Calculated properties

At the r2SCAN+rVV10 level, Tl3(BH4)Br2 in P3m1 shows a net moment of 0.00 μB/formula unit.
At the r2SCAN+rVV10 level, Cs2NaAs7 in P21 shows a total magnetic moment of 0.00 μB per formula unit.
According to r2SCAN+rVV10, TlSbP2Se6 in P21 has a net moment per formula unit of 0.00 μB.
At the LDA level, RbVFeO6 in Imma (remark: another spin order may be lower) shows a total magnetic moment of 2.14 μB per formula unit.